{"compound": "potassium yttrium double sulfate (KY(SO4)2)", "space_group": "P-3m1", "method": "r2SCAN", "computed least direct gap [eV]": 5.86}
{"compound": "fluorite-type platinum dialuminide", "system": "under an applied pressure of 4.5 GPa", "method": "AM05", "lowest optical phonon at the zone centre (negative if imaginary) [cm⁻¹]": 257.6}
{"compound": "HfZrRe2Si2", "space_group": "Pm", "method": "SevenNet-0 (machine-learned potential)", "lowest optical phonon at the zone centre (negative if imaginary) [cm⁻¹]": 58.86}
{"compound": "HfGeTe", "space_group": "P4/nmm", "method": "r2SCAN", "resistivity at 300 K [μΩ cm]": 27}